Computed values

## Ga₃NAs₂ (space group I-4m2)
PET-OMAD-S (machine-learned potential) results
second-order elastic constant C44: 57.72 GPa
ν_VRH: 0.279
Vickers hardness (empirical model): 6.947 GPa
polycrystalline P-wave velocity: 5.162 km/s
S-wave velocity of the polycrystalline material: 2.857 km/s
elastic Debye temperature θ_D: 359.5 K